When Cu4Si (No. 87) (under uniaxial strain of -0.5% in the [110] direction) is calculated with HSE, the calculated energy gap is 0.00 eV.
We ran r²SCAN on O6SnSr2Y (No. 14) and found that its ⟨q_Bader⟩(Sr) is 1.62 e, its ⟨q_Bader⟩(Y) is 2.20 e, its ⟨q_Bader⟩(Sn) is 2.56 e and its ⟨q_Bader⟩(O) is -1.33 e.
We ran PBE0 on AuKO8S2 (No. 2) and found that its calculated E_g (direct) is 4.408 eV and its median optical transition energy is 11.36 eV.
We ran r²SCAN on Au4MnPd (No. 12) and found that its formation energy per atom is -0.17 eV atom⁻¹.